GW (G₀W₀@r2SCAN) predicts that Ba₂Hf₃O₈ in C2/m has a calculated VBM–CBM gap of 6.35 eV.
HSE06 predicts that Cs2Pu2F7 in Cmmm has a calculated VBM–CBM gap of 0.00 eV.
PBEsol predicts that MnCo4Ga5 in P4/mmm has a calculated VBM–CBM gap of 0.00 eV.
HSE06 gives HgZn2Se3 in Cc a calculated VBM–CBM gap of 1.44 eV.
HISS gives the (110) Nb₄Mo surface in I4/m (film 10.3 angstroms in thickness) a calculated VBM–CBM gap of 0.00 eV.
CAM-B3LYP predicts that Ga₂AlAs₃ in P3m1 has a calculated VBM–CBM gap of 4.02 eV.
r2SCAN gives Ag₇Au₂In₂Sn in Imm2 a calculated VBM–CBM gap of 0.00 eV.
HSE06 gives Pb₅Sn₃ in P4/mmm a calculated VBM–CBM gap of 0.00 eV.